Calculated properties

Crystal, Symmetry, Method, Result
YLaTe2F2, #10, DFT (PBEsol), conduction-band effective mass 0.38 m_0
AlPt5Sc4, #123, r2SCAN meta-GGA, single-crystal elastic constant C11 200 GPa; single-crystal elastic constant C12 138 GPa; single-crystal elastic constant C13 130 GPa; single-crystal elastic constant C33 235 GPa; single-crystal elastic constant C44 58.3 GPa; single-crystal elastic constant C66 63.7 GPa
Ni2TiSn, P4/mmm, r2SCAN meta-GGA, bulk elastic modulus 143 GPa
RuFr3H7, #42, r2SCAN shifted to the HSE06 gap, RI (long-wavelength limit) 1.91; optical permittivity ε_opt 3.67; index of refraction at 589 nm 1.97; long-wavelength Δn 0.028; double refraction for 589 nm light 0.041; Abbe value 23